Simulation summary

crystal	symmetry	case	theory	remark	result
LaZnGa3	P-1	neutral Ga vacancy (5-fold site), 30-atom cell, from the pure elements	r2SCAN+SOC	doubtful: it includes the strain energy of another functional's geometry	energy of formation 0.9 eV
Cs2ZnH4	Pnma	-	r2SCAN meta-GGA	-	bulk modulus 15 GPa
AgW(PO4)2	C2/m	-	r2SCAN+U	-	E_hull 29 meV per atom; crystal density 4.66 g/cm³
BaCa2ZnO4	Cmcm	-	r2SCAN meta-GGA	-	magnitude of e²qQ/h at the Ca site 1.23 MHz; highest pure quadrupole resonance frequency of calcium 0.264 MHz; main component Vzz of the EFG tensor at Zn -3.11 ×10²¹ V/m²; EFG asymmetry (Zn) 0.24; magnitude of e²qQ/h at the Zn site 9.18 MHz; highest pure quadrupole resonance frequency of zinc 2.72 MHz
amorphous Hf74Al17Si9 oxide	-	-	r2SCAN+rVV10	a learned potential made the glass	volumetric mass density 8.06 g/cm³
YbMnO3	P63cm	-	r2SCAN+U	-	E_hull 0.0 meV per atom; crystal density 7.61 g/cm³; SOC-corrected formation energy -2.869 eV atom⁻¹
Sr2Mn3Bi2O2	I4/mmm	-	r2SCAN meta-GGA	-	Sr 4d partial density of states at the Fermi level per eV per Sr atom 0.094; Mn 3d partial density of states at the Fermi level per eV per Mn atom 0.33; Bi 6s partial density of states at the Fermi level per eV per Bi atom 0.003; Bi 6p partial density of states at the Fermi level per eV per Bi atom 0.007; O 2p partial density of states at the Fermi level per eV per O atom 0.052
PdAuO2	P63/mmc	-	r2SCAN meta-GGA	-	Pd 4d partial density of states at the Fermi level per eV per Pd atom 0.56; Au 5d partial density of states at the Fermi level per eV per Au atom 0.11; O 2p partial density of states at the Fermi level per eV per O atom 0.27
CrVO4-type FePO4	-	-	r2SCAN+U	-	frequency of the highest phonon mode 1170 1/cm; maximum ωLO(Γ) 1167 1/cm; average phonon wavenumber 493 1/cm; θD (from mean phonon frequency) 947 K; widest gap in the phonon density of states 217 1/cm; zero-point energy 91.8 meV per atom
Cs3YU2Se6	C2/m	-	r2SCAN+rVV10	-	minimum yttrium–selenium bond distance d_min 2.90 angstrom; minimum uranium–selenium bond distance d_min 2.96 angstrom; minimum cesium–selenium bond distance d_min 3.57 angstrom
CuMgCrTe3	R3m	-	r2SCAN+rVV10	-	mean atomic volume 24 Å^3/atom
Sn3GeO5	P21	-	r2SCAN meta-GGA	-	elastic stiffness constant C44 25.8 GPa; elastic stiffness constant C55 22.0 GPa; elastic stiffness constant C66 35.6 GPa; elastic stiffness constant C15 1.0 GPa; elastic stiffness constant C25 -2.2 GPa; elastic stiffness constant C35 -4.4 GPa
TlPaNpO6	Imma	-	HSE06 hybrid DFT	-	calculated energy band gap 3.7 eV
HfRh4Al3	R-3m	-	r2SCAN meta-GGA	-	bulk modulus 207 GPa
TbAsO4	I41/amd	-	r2SCAN meta-GGA	-	bulk modulus divided by modulus of rigidity 2.42; vl 5.98 km/s; shear wave velocity 3.08 km/s; vm 3.45 km/s; Debye temperature 435 K; theoretical minimum κL 1.2 W/m·K
BaLaMgSbO6	F-43m	-	r2SCAN meta-GGA	-	mean atomic volume 13 Å^3/atom
ordered Si0.1Ge0.9	Cm	-	HSE12s	-	mean atomic volume 23 Å^3/atom
ordered Cd0.8Zn0.2O	I-4	-	r2SCAN meta-GGA	-	lattice thermal conductivity along the a axis at 300 K from the Boltzmann transport equation with r2SCAN 7.97 W/m·K; κ_lat,b (300 K, BTE, r2SCAN) 7.97 W/m·K; lattice thermal conductivity along the c axis at 300 K (BTE, r2SCAN) 7.51 W/m·K; phonon MFP at 50% of cumulative κL at 300 K from the Boltzmann transport equation with r2SCAN 56.5 nm; lattice contribution to the thermal conductivity at 300 K (directional average, single isotope per element, r2SCAN + BTE) 7.98 W/m·K; fractional four-phonon contribution to the inverse lifetime of heat-carrying phonons at 300 K from Boltzmann transport theory at the r2SCAN level 14.4 %
copper germanide (100) (Pmmn)/AlInN2(110) (Pmc21) [wurtzite (10-10)] junction	-	-	r2SCAN+rVV10	this method failed a lab check: work of separation	ideal work of separation (W_sep) 1.71 J/m^2
L10 FePd	P4/mmm	neutral Fe vacancy, Fe-rich	r2SCAN meta-GGA	-	formation energy before geometry optimization 1.44 eV; change in total magnetization -3 Bohr magnetons
WRu7	P-6m2	-	r2SCAN meta-GGA	-	spectral width of the hyperbolic regime 0.00 eV; mean ε2 over 800–2500 nm (interband only, no Drude term) 61
(11-20) La3AgSnS7 surface	P63	top layer half a layer of Ag2Sn2S2, then 2 S, from the bulk band edges	r2SCAN meta-GGA	-	surface ionization potential 5.8 eV
NaMo2O2Cl6	C2/m	-	r2SCAN+U+rVV10	may be too low, without LO-TO splitting	frequency of the highest phonon mode 630 1/cm
Ag3BiS3	R3c	-	r2SCAN meta-GGA	-	mean atomic volume 23 Å^3/atom
Rb2LiAlAs2	Ibam	-	r2SCAN+rVV10	-	occupied As 4p band center relative to the valence band maximum -1.55 eV
CsVAt3	P63/mmc	-	HSE06 hybrid DFT	-	calculated minimum vertical gap between the valence and conduction bands 3.52 eV; calculated E_gap with SO coupling 3.31 eV
Ta2WCo9	P4/mmm	-	r2SCAN meta-GGA	-	on-site magnetic moment m_Ta -0.25 Bohr magnetons; on-site magnetic moment m_W -0.27 Bohr magnetons
ScAg2O4	I41/a	-1% biaxial strain parallel to (001)	r2SCAN meta-GGA	-	strain along the (001) plane normal 0.863 %
monolayer SnSe2 on RhTe2	-	-	r2SCAN+rVV10	-	work per unit area to rigidly separate the interface 0.340 J/m^2; monolayer–substrate separation 3.06 angstrom; work function Φ of the contact 5.18 eV; change in E_vac after adding the 2D layer 0.00397 eV
SrCaZr2O6	Pmn21	-	MS0	-	electron band mass 0.83 m_0
BaCrNiAs2	I-4m2	-	r2SCAN meta-GGA	-	d(log moment)/d(log volume) 1.04; bulk modulus (K) 64.6 GPa
LiBiMgF6	P-31c	-	r2SCAN meta-GGA	-	mean atomic volume 13 Å^3/atom